Computed values

Ti5Se8 (space group C2/m) / r2SCAN+rVV10 (remark: the magnetic order is undecided) / net moment per formula unit 0.00 μB
VNiCuF₆ (space group P4₂nm, No. 102) / r²SCAN (remark: another spin order may be lower) / net moment per formula unit 4.64 μB
Zn₃CuTe₄ (space group P6₃mc, No. 186) / GGA-PBE / net moment per formula unit 0.00 μB
Ir₄Sb₉As₃ (space group R3, No. 146) / r2SCAN+rVV10 / net moment per formula unit 0.00 μB
Co2FePb (space group Fm-3m) / HSE / net moment per formula unit 6.34 μB
Mg2PtH (space group I4/mcm) / GGA-PBE / net moment per formula unit 0.00 μB
CrRb₃F₆ (space group Fm3̄m, No. 225) / PBEsol+SOC / net moment per formula unit 3.00 μB
Hg₄PoTe₃ (space group I4̄2m, No. 121) / r2SCAN+rVV10 / net moment per formula unit 0.00 μB
V₅C₂ (space group C2/m, No. 12) / r²SCAN / net moment per formula unit 0.00 μB
NpPaBa₂O₆ (space group Fm3̄m, No. 225) / r²SCAN / net moment per formula unit 4.0 μB
SiAs₂O₄F₂ (space group P1, No. 1) / GGA-PBE / net moment per formula unit 0.00 μB
CoCu₂Sr₂O₂S₂ (space group I4/mmm, No. 139) / r²SCAN (remark: doubtful: the cells may be in different spin or electronic states, so their differences needn't come from the stated change; other calculations of this phase find no net moment) / net moment per formula unit 2.22 μB
K2NiFeO4 (space group I-4) / r2SCAN+rVV10 / net moment per formula unit 2.0 μB
Ta₃O₇F (space group Cmm2, No. 35) / GGA-PBEsol / net moment per formula unit 0.00 μB
Mn₂Ge (space group P6₃/mmc, No. 194) / HISS (remark: other calculations of this phase find no net moment) / net moment per formula unit 8.88 μB
AgNdRaTe₃ (space group Cmcm, No. 63) / r2SCAN+rVV10 (remark: 4f moments left out) / net moment per formula unit 0.00 μB
YBiSc₂B₄O₁₂ (space group P1, No. 1) / HSEsol / net moment per formula unit 0.00 μB
Cu3MgFe2O8 (space group C2/m) / r2SCAN+U / net moment per formula unit 5.00 μB
MnCrB₈ (space group P2/m, No. 10) / DFT-LDA / net moment per formula unit 0.39 μB
AlGaP₂ (space group P4̄m2, No. 115) / HSE / net moment per formula unit 0.00 μB
CoNb2O6 (space group C2/m) / DFT-LDA (remark: other calculations of this phase find no net moment) / net moment per formula unit 3.00 μB
Fe₂CdBa₃O₆ (space group C2/m, No. 12) / r²SCAN (remark: another spin order may be lower) / net moment per formula unit 7.58 μB
V₃Rb₃O₈ (space group P3̄m1, No. 164) / PBE+U (remark: other calculations of this phase find no net moment) / net moment per formula unit 2.00 μB
bismuth(III) arsenate (BiAsO₄) (space group C2/c, No. 15) / r2SCAN+rVV10 / net moment per formula unit 0.00 μB
Nb₄Ag₃O₁₂ (space group P1̄, No. 2) / r²SCAN / net moment per formula unit 0.00 μB
Ta₂CeBa₂N₆ (space group I4/mmm, No. 139) / r2SCAN+rVV10 / net moment per formula unit 0.00 μB
Al2TeO6 (space group P42/mnm) / r2SCAN+U+rVV10 / net moment per formula unit 0.00 μB
WBaF₆ (space group C2/m, No. 12) / r2SCAN+U / net moment per formula unit 2.0 μB
Co4Pt5Ni (space group P2/m) / BEEF-vdW (remark: another spin order may be lower) / net moment per formula unit 9.89 μB
SnOHBr (space group P3, No. 143) / r2SCAN+rVV10 / net moment per formula unit 0.00 μB
lithium tetrabromogallate (LiGaBr₄) (space group Cmcm, No. 63) / rev-vdW-DF2 / net moment per formula unit 0.00 μB
Cu₂TiSc (space group Pmm2, No. 25) / GGA-PBEsol / net moment per formula unit 0.35 μB